AgHS in C2/m, neutral native hydrogen interstitial, relative to the pure elements, supercell of 24 atoms / r2SCAN / E_form: 1.77 eV
CsLa(SeO4)2 in P-3 / r2SCAN / E_hull: 45 meV atom⁻¹ / cohesive energy: 4.38 eV per atom / density ρ: 3.75 g/cm^3
Bi2Mg2NaCs in P4mm / PBEsol (remark: doubtful: the gap is so narrow that the bands may be inverted) / conduction-band effective mass: 0.06 m_e
AuYP2 in P4/nmm / r2SCAN / DOS(EF): 0.21 per eV per atom
Li2Sb in P-62c / r2SCAN / bandwidth of hyperbolic dispersion: 0.33 eV / interband ε2 averaged over 800–2500 nm: 12
MgB12C2 in Imma, vacancy on the carbon sublattice / HSE06 / trap level Et − Ev (1+/2+): 0.25 eV / trap depth Ec − Et (1+/2+): 2.69 eV / trap level Et − Ev (0/1+): 0.71 eV / trap depth Ec − Et (0/1+): 2.23 eV / trap level Et − Ev (1-/0): 1.59 eV / trap depth Ec − Et (1-/0): 1.35 eV
Zn3BeSe4 in I-42m / HSE06 / calculated minimum vertical band gap: 2.968 eV
Ra2LuIrO6 in Fm-3m / r2SCAN / Curie temperature TC: 275 K / T_MFA: 348 K / Curie–Weiss θ: 348 K / bandwidth of the spin-wave dispersion: 123 meV
AlNi6Ta in P4/mmm / r2SCAN / ΔHf: -0.41 eV per atom
Tl2ZnSnS4 in I-42m / r²SCAN+rVV10 / thallium electric field gradient (Vzz): 1.22 ×10²¹ V/m² / Tl quadrupolar asymmetry parameter ηQ: 0.92 / zinc electric field gradient (Vzz): -2.05 ×10²¹ V/m² / Zn quadrupolar asymmetry parameter ηQ: 0.00 / modulus of the zinc nuclear quadrupole coupling e²Qq/h: 6.04 MHz / highest-frequency Zn NQR line: 1.81 MHz
HgMg3S4 in P-43m / full matrix elements in PBEsol, on HSE06's bands / electron mobility μe (full matrix elements): 210 cm2/V·s / μh from full matrix elements: 10 cm2/V·s
Au4Sr2Ba in Immm / r2SCAN / compression modulus: 46 GPa
vacancy-ordered double perovskite PdCs2I6 / r²SCAN+rVV10 / wavenumber shift per unit pressure of the highest-lying mode: 3.4 cm-1/GPa / −d ln ω_max/d ln V: 0.25 / minimum mode Grüneisen parameter γ_min (ω ≥ 50 cm-1): 0.1 / bulk modulus of elasticity: 15 GPa
BeMgSe2 in Cm, negative charge carriers (e⁻) / HSE06 + SOC / Seebeck coefficient (1e+18 cm⁻³ doping, 600 K): -583 μV K⁻¹ / Seebeck coefficient (1e+19 cm⁻³ doping, 600 K): -385 μV K⁻¹ / Seebeck coefficient (1e+20 cm⁻³ doping, 600 K): -197 μV K⁻¹ / Seebeck coefficient (1e+21 cm⁻³ doping, 600 K): -60 μV K⁻¹
Ca2TlRbF6 in Fm-3m / r2SCAN / E_hull: 21 meV atom⁻¹ / cohesive energy: 4.72 eV per atom / density ρ: 4.57 g/cm^3 / spin-orbit-corrected formation energy per atom: -3.469 eV per atom
K(110)/HfO2(101) (tetragonal zirconia type) / r²SCAN+rVV10 with HSE06 band edges / electron barrier height: 0.867 eV
KTl2UCl8 in P2/m / r²SCAN+rVV10 / electron occupation of the 3p subshell per potassium atom: 6.0 / band center ε_3p − E_VBM of occupied K states: -12.20 eV / electron occupation of the 6s subshell per thallium atom: 1.9 / band center ε_6s − E_VBM of occupied Tl states: -3.08 eV / electron occupation of the 6p subshell per thallium atom: 0.7 / electron occupation of the 6d subshell per uranium atom: 2.4
TiK2Br2Cl4 in I4/mmm / r²SCAN+rVV10 / electron effective mass for density of states calculations: 7.7 m_e / effective conduction band density of states (300 K): 5.4e+20 per cm³ / energy separation to the next conduction band: 0.00 eV / hole effective mass mh*: 1.5 m_e / hole DOS mass mdh: 4.0 m_e / effective density of states in the valence band at 300 K: 2e+20 per cm³
NiSi2 in Fm-3m, +3% uniaxial strain along [110], other dimensions held / HSE06 / DOS near EF (about ±0.2 eV): 0.240 states/eV per atom / average band velocity magnitude at EF: 7.564 10⁵ m/s / elastic strain energy: 6.971 meV atom⁻¹ / uniaxial stress (tension positive): 6.293 GPa
Y2Cr2C3 in C2/m / r²SCAN + SOC / orbital magnetic moment of chromium with spins along [1 0 −0.95]: -0.014 μB / Cr orbital moment for magnetization along the b axis: -0.011 μB
AlPdCa in Pbcm / r2SCAN / stiffness matrix element C44: 59.7 GPa / stiffness matrix element C55: 28.0 GPa / stiffness matrix element C66: 17.6 GPa
ScNiCuSn in F-43m / r2SCAN / unscreened free-carrier plasma energy ħω_p: 3.80 eV / lowest plasmon energy: 14.30 eV / solar-weighted absorptance of an optically thick sample: 49 % / visible light transmission (VLT) through a 10 nm film: 28 % / interband ε2 averaged over 800–2500 nm: 23
PtCu2Y2SrBa2O10 in C2/m / r²SCAN+U / compression modulus: 116 GPa
Np2LiRb3S6 in C2/m / r²SCAN+rVV10 shifted to the HSE06 gap / refractive index along c* at a wavelength of 589 nm: 2.14 / index of refraction at 31° to the a-axis for a wavelength of 589 nm: 2.32 / refractive index n at 31° from [010] (λ = 589 nm): 2.38
hexagonal GaYO3 in P6_3cm / r²SCANh, of the electrons alone, at long wavelengths / Δn: 0.001 / optical refractive index: 1.934
Y8Se3S4 in C2/m / r2SCAN / compression modulus: 83 GPa
Nd2Te3 (neodymium sesquitelluride) in Pnma, T/K = 300 / r²SCAN+rVV10 / median heat-carrier MFP: 16 nm / median group velocity vg of the heat carriers: 1.6 km s⁻¹ / κ-weighted median phonon relaxation time: 9.8 ps
Sn2Co3Se2 in R-3m / r2SCAN / L*: 73 / CIE a*: 0.00 / yellowness (b*): 0.00 / chroma C*: 0.00
RbKFe2P2 in P4mm / r²SCAN+rVV10 / total magnetic moment per atom: 0.00 μ_B/atom
Sr2Rh3PtBi4 in P-4m2 / r²SCAN+rVV10 / density of states at the Fermi energy including spin-orbit interaction: 0.61 per eV per atom
MnRhCoGe in F-43m / PBEsol / elastic modulus C12: 185.8 GPa / elastic modulus C44: 109.9 GPa / max. atomic spin moment ms: 3.324 μB / MAE (positive for easy axis): 0.000 meV atom⁻¹ / Ku: 0.000 MJ/m³ / μ_orb of the most magnetic element: 0.022 μB
Ca2LiNaF6 in R3 / r²SCAN shifted to the HSE06 gap / direct absorption onset at α = 1 μm⁻¹: 9.22 eV / calculated absorption edge offset above Eg: 0.03 eV / direct absorption onset at α = 10 μm⁻¹: 9.65 eV / direct-transition absorption coefficient α(589 nm): 0.00 per μm / η_max of an ideal 0.5 μm thick solar cell (direct transitions only): 0.0 %